Calculated properties

* SnZrI6 (R-3): DFT (PBEsol) cell volume V (hexagonal axes) 925.5 Å³, number of formula units Z 3
* monoclinic AlIn3P2As2 (Pm, #6): DFT (PBE) unit cell volume 212.7 Å³, number of formula units Z 1
* cotunnite (PbCl2) (Pnma): PET-OMat-S (machine-learned potential) volume of the conventional unit cell 338.4 Å³, number of atoms in the cell 12
* orthorhombic Li3CdTi4Al4Ga4 (Fmm2, #42): HISS volume of the unit cell 986.0 Å³, number of formula units Z 4
* monoclinic Ca7CdZn8O16 (Cm, #8): r2SCANh volume of the conventional unit cell 753.3 Å³, number of formula units Z 2
* orthorhombic Ca2Ni4B4ON (Cmmm, #65): PET-OMat-S (machine-learned potential) volume of the conventional unit cell 251.2 Å³, number of atoms in the cell 24
* orthorhombic MnPt4Zn3 (Pmmm, #47): DFT (PBEsol) cell volume 112.4 Å³, number of atoms in the cell 8
* hexagonal RbYS2 (P6_3/mmc, #194): r2SCAN meta-GGA unit cell volume 218.9 Å³, number of atoms in the cell 8
* orthorhombic MoAl2 (Cmmm, #65): AM05 unit cell volume (Z = 4) 178.6 Å³
* tetragonal LuBi2O4Cl (P4/mmm, #123): DFT-LDA conventional cell volume (Z = 1) 123.5 Å³
* rhombohedral LaIr3 (R-3m, #166): vdW-DF2 unit-cell volume (hexagonal axes, 36 atoms) 739.4 Å³, volume per atom 20.54 Å³
* tetragonal K2MgSb (P4/nmm, #129): r2SCAN meta-GGA unit cell volume 335.1 Å³, number of atoms in the cell 8
* trigonal Rb6Ag3O2 (P321, #150): r2SCAN+rVV10 conventional cell volume 331.3 Å³, number of formula units Z 1
* orthorhombic MnFe3Co3 (Fmm2, #42): DFT (PBEsol) unit cell volume 303.9 Å³, number of atoms in the cell 28, volume per atom 10.85 Å³
* trigonal Pb4La4Ti7O24 (P3, #143): r2SCANh cell volume V (Z = 1) 476.2 Å³
* CaLaZn3In (P3m1): vdW-DF2 unit cell volume (6 atoms) 157.8 Å³
* hexagonal hafnium diboride: MACE-MPA-0 (machine-learned potential) conventional cell volume (Z = 1) 29.95 Å³, volume per atom 9.985 Å³
* orthorhombic MnFe3Pt (Fmm2, #42): DFT (PBEsol) (remark: doubtful: the cells may differ in a second way, such as a distortion that only some of them made, so their differences needn't come from the stated change) cell volume 244.1 Å³, number of formula units Z 4
* tetragonal CsInF2Cl2 (P4/mmm, #123): PET-MAD-S 1.6 (machine-learned potential) volume of the conventional unit cell 151.9 Å³, number of formula units Z 1, volume per atom 25.31 Å³
* Zr4ZnCdO (P-1): HSE12s cell volume 259.6 Å³, number of atoms in the cell 14, volume per atom 18.55 Å³
* tetragonal YFeB (P4/nmm, #129): DFT-LDA (remark: doubtful) cell volume V (6 atoms) 90.59 Å³
* NaLaHfZrO6 (Cm): DFT (PBEsol) cell volume V 264.0 Å³, number of atoms in the cell 20, volume per atom 13.20 Å³
* tetragonal Tl2CdGeTe4 (I-42m, #121): HSEsol conventional cell volume (Z = 2) 493.6 Å³, volume per atom 30.85 Å³
* trigonal CeMnBr6 (P-31m, #162): r2SCAN+U+rVV10 unit cell volume (8 atoms) 262.2 Å³, volume per atom 32.78 Å³